DFT results

DFT (r2SCAN) gives tetragonal Ca4ReN5 [I4, #79] a field gradient Vzz (Ca) of -2.81 ×10²¹ V/m², a field gradient's asymmetry (Ca) of 0.20, a quadrupole coupling size (Ca) of 2.77 MHz, a highest NQR line (Ca) of 0.591 MHz, a field gradient Vzz (Re) of 51.8 ×10²¹ V/m² and a field gradient's asymmetry (Re) of 0.00.
r2SCAN with spin–orbit coupling gives monoclinic Ba2HgO2Br2 [C2/m, #12] a valence spin splitting of 0.00 meV, a valence spin splitting coefficient α of 0.00 eV Å, a conduction spin splitting of 0.00 meV and a conduction spin splitting coefficient α of 0.00 eV Å.
MACE-MPA-0 (machine-learned potential) gives trigonal Ba2MgO3 [P-3m1, #164] a volume of 17.5 Å³ per atom.
r2SCAN+U predicts that NaUICl4 [C2/m] has a formation energy of -1.88 eV per atom.
DFT (r2SCAN) gives orthorhombic BaCaAgAu [Amm2, #38] a width of hyperbolic range of 0.00 eV and a mean interband ε2 from 800 to 2500 nm of 26.
DFT (PBEsol) gives orthorhombic Zn4SSe2Te [Pmm2, #25] a lowest optical phonon at the zone centre (negative if imaginary) of 50.33 cm⁻¹.
r2SCAN+rVV10 predicts that trigonal CdI [P-3m1, #164] has a field gradient Vzz (Cd) of -14.2 ×10²¹ V/m², a field gradient's asymmetry (Cd) of 0.00, a field gradient Vzz (I) of -3.56 ×10²¹ V/m², a field gradient's asymmetry (I) of 0.00, a quadrupole coupling size (I) of 59.3 MHz and a highest NQR line (I) of 17.8 MHz.
r2SCAN shifted to the HSE06 gap predicts that Rb3(O2)F2 [Immm] has an onset of direct absorption at 1 per μm of 5.63 eV, a calculated onset above band gap of 2.87 eV, a direct absorption at 589 nm of 0.00 per μm and an efficiency of an ideal solar cell 0.5 μm thick by direct absorption of 0.4 %.
HSE06 with spin–orbit coupling gives holes in TaO(AsO4) [P4/n] a Seebeck coefficient at 300 K (doping 1e+18 per cm³) of 784 μV/K, a Seebeck coefficient at 300 K (doping 1e+19 per cm³) of 585 μV/K, a Seebeck coefficient at 300 K (doping 1e+20 per cm³) of 387 μV/K and a Seebeck coefficient at 300 K (doping 1e+21 per cm³) of 192 μV/K.
r2SCAN+rVV10 predicts that monoclinic IrS4 [P21/c, #14] (300 K) has a median free path (heat carriers) of 120 nm, a median speed (heat carriers) of 2.9 km/s and a median lifetime (heat carriers) of 38 ps.
DFT (r2SCAN) gives tetragonal Ca2Pd3GaAl4 [P-4m2, #115] an interband ε2 (3 eV) of 4.9 and an interband ε2 (5 eV) of 5.6.
hybrid DFT (HSE06) predicts that the trigonal MgZnS2(10-10) surface [P3m1, #156] (terminated by ZnS over MgS, from the bulk band edges) has a surface electron affinity of 3.79 eV.
r2SCAN+U+rVV10 gives CeFeBr6 [P-31m] a volume of 31.8 Å³ per atom.
HISS gives orthorhombic Co3Zn2B2 [Cmmm, #65] (remark: doubtful: the cell isn't fully relaxed) a calculated band gap of 0.00 eV.
PET-OMat-S (machine-learned potential) gives tetragonal PbGe3 [P-4m2, #115] a volume of 28.5 Å³ per atom.
DFT (r2SCAN) predicts that tetragonal Y2ScInN [P4/mmm, #123] has a shear modulus of 72.8 GPa, a Young's modulus of 175 GPa, a Poisson ratio of 0.20, a density of 5.62 g/cm³, a hydrostatic bulk modulus of 97.4 GPa and a universal anisotropy index of 0.08.
r2SCAN+rVV10 shifted to the HSE06 gap predicts that tetragonal Cs2AuBr7 [I4/mmm, #139] has a calculated onset above band gap of 0.12 eV, an onset of direct absorption at 10 per μm of 2.08 eV, a direct absorption at 589 nm of 11 per μm and an efficiency of an ideal solar cell 0.5 μm thick by direct absorption of 21.2 %.
DFT (r2SCAN) predicts that Pt12Ga3Sb [P4/mmm] has a unscreened plasma energy of free electrons of 2.32 eV, a least unscreened plasma energy over polarisations of 1.44 eV, a lowest plasmon of 23.54 eV, a sunlight absorbed by an opaque piece of 41 %, a daylight through a 10 nm film of 10 % and a width of hyperbolic range of 0.00 eV.
PET-OMAD-S (machine-learned potential) predicts that rhombohedral InGa3AlAs5 [R3m, #160] has a bulk modulus of 61 GPa.
DFT (r2SCAN) gives monoclinic BaAcF5 [C2/c, #15] an energy above hull of 55 meV/atom, a cohesive energy of 5.78 eV/atom, a density of 6.26 g/cm³ and a formation energy with spin-orbit coupling of -4.351 eV/atom.
DFT (r2SCAN) predicts that tetragonal Sc3C4 [P4/mnc, #128] (600 K) has a median free path (heat carriers) of 23 nm, a median speed (heat carriers) of 4.4 km/s and a median lifetime (heat carriers) of 4.4 ps.
DFT (r2SCAN) predicts that Pd(001)/GaN(0001) interface with O on the N site (1.42×10¹⁴/cm²) (remark: a lone dopant may differ; an idealized interface; this method failed its lab check on Si and Ge) has an energy relative to the main interface site (in place of N, in the interior of GaN) of 1.65 eV, an energy relative to the main interface site (in place of N, in the sixth atomic layer of GaN) of 1.10 eV, an energy relative to the main interface site (in place of N, in the fourth atomic layer of GaN) of 0.68 eV and an energy relative to the main interface site (in place of N, in the second atomic layer of GaN) of 0.00 eV.
DFT (r2SCAN) predicts that Sb2(PO4)3 [R-3] has a mean Bader basin volume (Sb) of 10.3 Å³, a mean Bader basin volume (P) of 2.8 Å³ and a mean Bader basin volume (O) of 16.1 Å³.
r2SCAN, from the optical spectrum predicts that tetragonal TaSiAs [P4/nmm, #129] has a plasma energy of the free electrons of 2.85 eV.
DFT (r2SCAN) gives rhombohedral Mn2Cu4InSn [R-3m, #166] a states at the Fermi level of 0.25 per eV per atom.
r2SCAN with HSE06 band edges predicts that carbon incorporated on the oxygen sublattice in monoclinic AgSO3F [P21, #4] (Wyckoff site 2a, (x, y, z) = (0.49, 0.76, 0.25), atomic chemical potentials minimizing the defect formation energy) has a formation energy with Fermi level at valence band top (charge +1) of 4.24 eV, a formation energy with Fermi level at valence band top (charge 0) of 5.21 eV, a formation energy with Fermi level at valence band top (charge -1) of 7.77 eV and a formation energy with Fermi level at valence band top (charge -2) of 11.38 eV.
DFT (r2SCAN) gives Sn-119 Mossbauer data on rhombohedral Na5Sn2 [R-3m, #166] an isomer shift against CaSnO3 or SnO2 (Sn) of 2.11 mm/s, a quadrupole splitting (Sn) of -0.70 mm/s, a field gradient Vzz (Sn) of 8.46 ×10²¹ V/m² and a field gradient's asymmetry (Sn) of 0.00.
DFT (r2SCAN) gives monoclinic Pa2Np2S7 [Cm, #8] an energy above hull of 22 meV/atom, a cohesive energy of 5.86 eV/atom, a density of 7.93 g/cm³ and a formation energy with spin-orbit coupling of -2.000 eV/atom.
hybrid DFT (HSE06) predicts that monoclinic LiBa3TcO6 [C2/c, #15] has a calculated band gap of 1.46 eV.
DFT (r2SCAN) gives orthorhombic Ni3Pt [Pmm2, #25] a formation energy of -0.01 eV per atom.
DFT (r2SCAN) predicts that tetragonal Hf3Co2Ru [P4/mmm, #123] has a permittivity at 633 nm (ε1) of 8.6 and a permittivity at 633 nm (ε2) of 16.
DFT (r2SCAN) predicts that tetragonal TiCu2P [I41/amd, #141] has a volume of 12.7 Å³ per atom.